* ordered Ni3Ge0.5Si0.5 (space group P4/mmm): r2SCAN meta-GGA unscreened free-electron (Drude) plasma energy 5.00 eV, lowest principal unscreened plasma frequency 4.18 eV, energy of the lowest plasmon mode 19.18 eV, localised surface plasmon Q factor (−ε_1/ε_2) for 633 nm light 0.49, percentage of solar radiation absorbed by an opaque slab 36 %, visible light transmittance of a 10 nm film 28 %
* B5Ir3Ta2 (space group Imm2): r2SCAN meta-GGA unscreened free-electron (Drude) plasma energy 4.13 eV, lowest principal unscreened plasma frequency 2.53 eV, percentage of solar radiation absorbed by an opaque slab 43 %, visible light transmittance of a 10 nm film 19 %, hyperbolic spectral bandwidth Δ(ħω) 0.00 eV, mean ε2 over 800–2500 nm (interband only, no Drude term) 31
* RhS6Ta2 (space group C2/m): r2SCAN+rVV10 unscreened free-electron (Drude) plasma energy 2.43 eV, lowest principal unscreened plasma frequency 0.31 eV, energy of the lowest plasmon mode 22.11 eV, percentage of solar radiation absorbed by an opaque slab 65 %, visible light transmittance of a 10 nm film 47 %, hyperbolic spectral bandwidth Δ(ħω) 0.48 eV
* FePPt (space group P4/nmm): r2SCAN meta-GGA unscreened free-electron (Drude) plasma energy 2.27 eV, lowest principal unscreened plasma frequency 1.23 eV, energy of the lowest plasmon mode 22.40 eV, percentage of solar radiation absorbed by an opaque slab 49 %, visible light transmittance of a 10 nm film 27 %, hyperbolic spectral bandwidth Δ(ħω) 0.00 eV
* BCo4Tb (space group P6/mmm): r2SCAN meta-GGA unscreened free-electron (Drude) plasma energy 3.24 eV, lowest principal unscreened plasma frequency 2.75 eV, energy of the lowest plasmon mode 15.51 eV, localised surface plasmon Q factor (−ε_1/ε_2) for 633 nm light 0.25, percentage of solar radiation absorbed by an opaque slab 38 %, visible light transmittance of a 10 nm film 22 %
* AuFe4Pd5 (space group P4/mmm): r2SCAN meta-GGA unscreened free-electron (Drude) plasma energy 6.34 eV, lowest principal unscreened plasma frequency 5.68 eV, localised surface plasmon Q factor (−ε_1/ε_2) for 633 nm light 0.40, percentage of solar radiation absorbed by an opaque slab 34 %, visible light transmittance of a 10 nm film 23 %, hyperbolic spectral bandwidth Δ(ħω) 0.00 eV
* ScMgAg (space group P-62m): r2SCAN meta-GGA unscreened free-electron (Drude) plasma energy 3.83 eV, lowest principal unscreened plasma frequency 3.26 eV, energy of the lowest plasmon mode 4.49 eV, width of the transparency window above the plasmon 0.00 eV, localised surface plasmon Q factor (−ε_1/ε_2) for 633 nm light 0.71, percentage of solar radiation absorbed by an opaque slab 35 %
* AsAuV6 (space group Pm-3): r2SCAN meta-GGA unscreened free-electron (Drude) plasma energy 1.44 eV, energy of the lowest plasmon mode 17.75 eV, percentage of solar radiation absorbed by an opaque slab 39 %, visible light transmittance of a 10 nm film 14 %, mean ε2 over 800–2500 nm (interband only, no Drude term) 48
* Al3Pd4Sc (space group R-3m): r2SCAN meta-GGA unscreened free-electron (Drude) plasma energy 5.96 eV, lowest principal unscreened plasma frequency 5.74 eV, energy of the lowest plasmon mode 15.66 eV, localised surface plasmon Q factor (−ε_1/ε_2) for 633 nm light 0.22, percentage of solar radiation absorbed by an opaque slab 37 %, visible light transmittance of a 10 nm film 35 %
* FePdPt2 (space group P4/mmm): r2SCAN meta-GGA unscreened free-electron (Drude) plasma energy 7.03 eV, lowest principal unscreened plasma frequency 4.80 eV, localised surface plasmon Q factor (−ε_1/ε_2) for 633 nm light 0.63, percentage of solar radiation absorbed by an opaque slab 28 %, visible light transmittance of a 10 nm film 17 %, hyperbolic spectral bandwidth Δ(ħω) 0.00 eV
* Ga2TaV2 (space group P4/mbm): r2SCAN meta-GGA unscreened free-electron (Drude) plasma energy 2.99 eV, energy of the lowest plasmon mode 19.22 eV, percentage of solar radiation absorbed by an opaque slab 45 %, visible light transmittance of a 10 nm film 22 %, mean ε2 over 800–2500 nm (interband only, no Drude term) 34
* Ga3In6Sn (space group R32): r2SCAN meta-GGA unscreened free-electron (Drude) plasma energy 6.57 eV, lowest principal unscreened plasma frequency 5.79 eV, energy of the lowest plasmon mode 11.92 eV, localised surface plasmon Q factor (−ε_1/ε_2) for 633 nm light 1.5, percentage of solar radiation absorbed by an opaque slab 16 %, visible light transmittance of a 10 nm film 12 %
* Ag2AsSSe2 (space group Cmc21): r2SCAN+rVV10 unscreened free-electron (Drude) plasma energy 1.98 eV, lowest principal unscreened plasma frequency 0.91 eV, energy of the lowest plasmon mode 1.69 eV, width of the transparency window above the plasmon 0.00 eV, percentage of solar radiation absorbed by an opaque slab 71 %, visible light transmittance of a 10 nm film 72 %
* Y5PdAl4 (space group P4/mmm): r2SCAN meta-GGA unscreened free-electron (Drude) plasma energy 3.17 eV, lowest principal unscreened plasma frequency 2.16 eV, energy of the lowest plasmon mode 13.09 eV, localised surface plasmon Q factor (−ε_1/ε_2) for 633 nm light 0.07, percentage of solar radiation absorbed by an opaque slab 42 %, visible light transmittance of a 10 nm film 19 %
* ScTiTe4 (space group P2/m): r2SCAN+rVV10 unscreened free-electron (Drude) plasma energy 3.36 eV, lowest principal unscreened plasma frequency 2.66 eV, energy of the lowest plasmon mode 17.16 eV, percentage of solar radiation absorbed by an opaque slab 56 %, visible light transmittance of a 10 nm film 45 %, hyperbolic spectral bandwidth Δ(ħω) 0.00 eV
* Al2Au2Ba3 (space group Immm): r2SCAN meta-GGA unscreened free-electron (Drude) plasma energy 3.00 eV, lowest principal unscreened plasma frequency 2.06 eV, energy of the lowest plasmon mode 8.46 eV, localised surface plasmon Q factor (−ε_1/ε_2) for 633 nm light 0.57, percentage of solar radiation absorbed by an opaque slab 42 %, visible light transmittance of a 10 nm film 42 %
* Al3PtZr2 (space group R-3m): r2SCAN meta-GGA unscreened free-electron (Drude) plasma energy 2.18 eV, lowest principal unscreened plasma frequency 1.80 eV, localised surface plasmon Q factor (−ε_1/ε_2) for 633 nm light 0.04, percentage of solar radiation absorbed by an opaque slab 43 %, visible light transmittance of a 10 nm film 24 %, mean ε2 over 800–2500 nm (interband only, no Drude term) 41
* CoHfMgPt (space group F-43m): r2SCAN meta-GGA unscreened free-electron (Drude) plasma energy 4.05 eV, energy of the lowest plasmon mode 14.21 eV, percentage of solar radiation absorbed by an opaque slab 48 %, visible light transmittance of a 10 nm film 24 %, mean ε2 over 800–2500 nm (interband only, no Drude term) 21
* Sc2MgTiC (space group P4/mmm): r2SCAN meta-GGA unscreened free-electron (Drude) plasma energy 1.86 eV, lowest principal unscreened plasma frequency 1.46 eV, energy of the lowest plasmon mode 13.94 eV, percentage of solar radiation absorbed by an opaque slab 52 %, visible light transmittance of a 10 nm film 28 %, hyperbolic spectral bandwidth Δ(ħω) 0.00 eV
* La5NiIn2 (space group Pbam): r2SCAN meta-GGA unscreened free-electron (Drude) plasma energy 1.92 eV, lowest principal unscreened plasma frequency 1.78 eV, energy of the lowest plasmon mode 11.70 eV, localised surface plasmon Q factor (−ε_1/ε_2) for 633 nm light 0.12, percentage of solar radiation absorbed by an opaque slab 41 %, visible light transmittance of a 10 nm film 26 %
* CsHgTe2 (space group Cccm): r2SCAN+rVV10 unscreened free-electron (Drude) plasma energy 1.98 eV, lowest principal unscreened plasma frequency 1.31 eV, energy of the lowest plasmon mode 7.83 eV, percentage of solar radiation absorbed by an opaque slab 73 %, visible light transmittance of a 10 nm film 55 %, hyperbolic spectral bandwidth Δ(ħω) 0.00 eV
* AmN2Y (space group R-3m): r2SCAN meta-GGA unscreened free-electron (Drude) plasma energy 2.64 eV, lowest principal unscreened plasma frequency 1.77 eV, energy of the lowest plasmon mode 12.75 eV, percentage of solar radiation absorbed by an opaque slab 66 %, visible light transmittance of a 10 nm film 56 %, hyperbolic spectral bandwidth Δ(ħω) 0.00 eV
* Pd2Sc2Si (space group C2/c): r2SCAN meta-GGA unscreened free-electron (Drude) plasma energy 2.44 eV, lowest principal unscreened plasma frequency 2.09 eV, energy of the lowest plasmon mode 14.30 eV, localised surface plasmon Q factor (−ε_1/ε_2) for 633 nm light 0.22, percentage of solar radiation absorbed by an opaque slab 44 %, visible light transmittance of a 10 nm film 31 %
* Co2Ge7Sc3 (space group Cmmm): r2SCAN meta-GGA unscreened free-electron (Drude) plasma energy 3.78 eV, lowest principal unscreened plasma frequency 2.27 eV, energy of the lowest plasmon mode 17.02 eV, percentage of solar radiation absorbed by an opaque slab 41 %, visible light transmittance of a 10 nm film 18 %, hyperbolic spectral bandwidth Δ(ħω) 0.00 eV
* Sr2Pd3AgGe4 (space group P-4m2): r2SCAN meta-GGA unscreened free-electron (Drude) plasma energy 4.95 eV, lowest principal unscreened plasma frequency 3.48 eV, energy of the lowest plasmon mode 12.60 eV, localised surface plasmon Q factor (−ε_1/ε_2) for 633 nm light 1.1, percentage of solar radiation absorbed by an opaque slab 31 %, visible light transmittance of a 10 nm film 44 %
* ScZnZr4 (space group C2/c): r2SCAN meta-GGA unscreened free-electron (Drude) plasma energy 2.24 eV, lowest principal unscreened plasma frequency 2.12 eV, energy of the lowest plasmon mode 15.63 eV, localised surface plasmon Q factor (−ε_1/ε_2) for 633 nm light 0.23, percentage of solar radiation absorbed by an opaque slab 37 %, visible light transmittance of a 10 nm film 21 %
* NbSiTi (space group Pnma): r2SCAN meta-GGA unscreened free-electron (Drude) plasma energy 3.03 eV, lowest principal unscreened plasma frequency 2.48 eV, energy of the lowest plasmon mode 19.22 eV, percentage of solar radiation absorbed by an opaque slab 43 %, visible light transmittance of a 10 nm film 21 %, hyperbolic spectral bandwidth Δ(ħω) 0.00 eV
* Co2LaSi2Sr (space group P4mm): r2SCAN meta-GGA unscreened free-electron (Drude) plasma energy 2.03 eV, lowest principal unscreened plasma frequency 1.88 eV, energy of the lowest plasmon mode 13.50 eV, localised surface plasmon Q factor (−ε_1/ε_2) for 633 nm light 0.07, percentage of solar radiation absorbed by an opaque slab 50 %, visible light transmittance of a 10 nm film 37 %
* BiPtTi (space group R-3m): r2SCAN+rVV10 unscreened free-electron (Drude) plasma energy 2.39 eV, lowest principal unscreened plasma frequency 1.59 eV, energy of the lowest plasmon mode 14.02 eV, percentage of solar radiation absorbed by an opaque slab 50 %, visible light transmittance of a 10 nm film 18 %, hyperbolic spectral bandwidth Δ(ħω) 0.09 eV
* Mg5In3 (space group Fmmm): r2SCAN meta-GGA unscreened free-electron (Drude) plasma energy 7.51 eV, lowest principal unscreened plasma frequency 6.91 eV, energy of the lowest plasmon mode 11.61 eV, localised surface plasmon Q factor (−ε_1/ε_2) for 633 nm light 1.4, percentage of solar radiation absorbed by an opaque slab 16 %, visible light transmittance of a 10 nm film 14 %
* Ni8ScY3 (space group R3m): r2SCAN meta-GGA unscreened free-electron (Drude) plasma energy 2.85 eV, energy of the lowest plasmon mode 10.72 eV, localised surface plasmon Q factor (−ε_1/ε_2) for 633 nm light 0.43, percentage of solar radiation absorbed by an opaque slab 36 %, visible light transmittance of a 10 nm film 22 %, hyperbolic spectral bandwidth Δ(ħω) 0.00 eV
* CoIn2 (space group P4/mmm): r2SCAN meta-GGA unscreened free-electron (Drude) plasma energy 3.89 eV, lowest principal unscreened plasma frequency 3.68 eV, energy of the lowest plasmon mode 12.38 eV, percentage of solar radiation absorbed by an opaque slab 48 %, visible light transmittance of a 10 nm film 24 %, hyperbolic spectral bandwidth Δ(ħω) 0.00 eV